Computed values

r2SCAN+rVV10 gives Rb3CuSe2 (space group R-3c) (face: (0 0 1)) a mean surface energy of the equilibrium shape of 0.30 J/m², a share of the equilibrium shape on its main form of face of 51 %, a flatness of the equilibrium shape of 1, an elongation of the equilibrium shape of 1.411, a sphericity of the equilibrium shape of 0.90 and a formation energy of a 5 nm particle of -0.940 eV per atom.

r2SCAN+rVV10 predicts that LaGaSn (space group Cmcm) (remark: with most of the surface rearranged) has a mean surface energy of the equilibrium shape of 0.53 J/m², a share of the equilibrium shape on its main form of face of 53 %, a flatness of the equilibrium shape of 1.169, an elongation of the equilibrium shape of 1.33, a sphericity of the equilibrium shape of 0.89 and a formation energy of a 5 nm particle of -0.419 eV per atom.